First-principles data

GGA-PBEsol gives TiNbCo6 [#123] a density of states within about 0.2 eV of the Fermi energy of 1.177 states/eV per atom, a spin polarisation near the Fermi level of -47.47 %, a G_VRH of 95.22 GPa, a Young's modulus (Voigt–Reuss–Hill average) of 249.3 GPa, an elastic tensor component C11 of 296.7 GPa and an elastic tensor component C12 of 188.8 GPa. r2SCAN+rVV10 gives CaRhB [#129] an exfoliation energy per unit area of 69.1 meV/Å^2, an energy cost per atom of exfoliating a layer of 169 meV/atom, a Fermi-level DOS of the isolated layer of 0.24 per eV per atom, a monolayer band overlap of 0.30 eV and a monolayer work function of 3.20 eV. r2SCAN+rVV10 gives 4H-niobium diselenide an average QTAIM atomic volume of Nb of 13.7 Å^3 and an average QTAIM atomic volume of Se of 26.5 Å^3. HSE predicts that LaNiSb(100) [#216] (outermost layer LaSb, subsurface Ni, from the bulk band edges) has a surface electron affinity of 2.77 eV.